Simulation summary

Crystal; Symmetry; Theory; Remark; Magnetic moment [μB/formula unit]
F4 Pu1; No. 69; r2SCAN+rVV10; -; 0.00
Be1 Pd1 Sc1; No. 62; DFT (r2SCAN); -; 0.00
Cu2IrO3; C2/m; r2SCAN+rVV10; -; 1.00
Mo4PdAuN2; P2/m; DFT (r2SCAN); -; 0.00
Ga16 Lu6 Os7; No. 225; DFT (r2SCAN); -; 0.00
Au2 Mn1 Rh5; No. 139; DFT (r2SCAN); not the ground state; 2.86
F9 Sb1 Xe1; No. 1; r2SCAN+D4; -; 0.00
F6 Fe4 O1; No. 15; r2SCAN+U; -; 0.00
Mg14CdZnO16; I4/mmm; hybrid DFT (HSE06); -; 0.00
Pb2 Sn1 Sr1 Te4; No. 166; r2SCAN+rVV10; -; 0.00
Al3 Fe1 Si2; No. 121; DFT (r2SCAN); -; 0.00
T′-La₂CuO₄; -; DFT (r2SCAN); -; 0.00
Bi2 Cs1 Na2 Y1; No. 57; DFT (r2SCAN); -; 0.00
K1 S4 Si1 Yb1; No. 4; RPBE; in its own antiferromagnetic order; 0.00
Ag1 Cr1 Ge2; No. 12; DFT (r2SCAN); the magnetic order is undecided; 0.00
Ga1 La3 Si2; No. 62; DFT (r2SCAN); -; 0.00
Rh2NbAl; P4/mmm; DFT (r2SCAN); -; 0.00
Al1 Co1 Ru1; No. 63; optB88-vdW; another spin order may be lower; 1.97
CaLu2ZrS6; C2/m; r2SCAN+rVV10; -; 0.00
Ca1 Nb4 O8; No. 8; DFT (r2SCAN); -; 0.00
SrCo3AlGa; P63/mmc; vdW-DF-cx; another spin order may be lower; 1.83
K₂Mn(SO₄)₂·2H₂O; No. 2; vdW-DF3-opt2; in its own antiferromagnetic order; 0.00
Ge1 Ni2 Si1 Zn1; No. 156; DFT (r2SCAN); -; 0.00
Fe3 Li2 O8 Ru1; No. 12; r2SCAN+U; -; 2.00
MgBe2H6; C2/m; r2SCANh; -; 0.00
K1 O4 Ru1; No. 88; hybrid DFT (HSE06); -; 0.00
Au1 Ga1 Pt2; No. 123; DFT (r2SCAN); -; 0.00
Mo1 Te4 V1; No. 164; DFT-LDA; another spin order may be lower; 0.58
Ba1 Fe2 La1 O6; No. 123; PBEsol+SOC; other calculations of this phase find no net moment; 6.74
LiInTi2O6; Pmc21; DFT (r2SCAN); -; 0.00
F1 Sm1 Te1; No. 129; MGGAC; other calculations of this phase find no net moment; 5.25
Lu2RhIn8; P4/mmm; DFT (r2SCAN); -; 0.00